First-principles data

We ran r²SCAN on CoY3Sr [Pm-3m] and found that its DOS(EF) is 0.95 per eV per atom.
When Au4Sr3 [R-3] is calculated with r²SCAN, the DOS(EF) is 0.41 per eV per atom.
When Sr2ZnBiN [P4/mmm] is calculated with r²SCAN, the DOS(EF) is 0.16 per eV per atom.
When Ni5Ta2 [Ibam] is calculated with r²SCAN, the DOS(EF) is 0.95 per eV per atom.
When ZnNiMn [Imm2] is calculated with r²SCAN, the DOS(EF) is 0.33 per eV per atom.
We ran r²SCAN on Sr3PtIn3Ge2 [P-62m] and found that its DOS(EF) is 0.34 per eV per atom.
We ran r²SCAN on Ca3SbO6 [C2/m] and found that its DOS(EF) is 0.16 per eV per atom.
We ran r2SCAN+U+rVV10 on Fe2K3Cl8 [P-1] and found that its DOS(EF) is 0.74 per eV per atom.